Calculated properties

| crystal | space group | method | result |
|---|---|---|---|
| monoclinic La3YFe4O12 | Pm | r2SCAN+U | elastic stiffness constant C46 -3.0 GPa |
| double perovskite Ba2NiMoO6 | Fm-3m | r2SCAN+U | bulk modulus B_0 144 GPa |
| tetragonal ScTi2RuN | I4/mcm | SevenNet-0 (machine-learned potential) | volume 14.8 Å^3/atom |
| monoclinic Ba2Rh2In3 | C2/m | r²SCAN | colour parameter L* 75; a* 0.00; colour coordinate b* -2; metric chroma C*_ab 2 |